Computed values

Cu2ZrWO6 (R-3) / DFT-PBEsol / cell volume V (hexagonal axes, 30 atoms): 334.3 Å³
Sc$_{2}$O$_{3}$ (Pbcn, no. 60) / DFT-r2SCAN / cell volume V (Z = 4): 227.9 Å³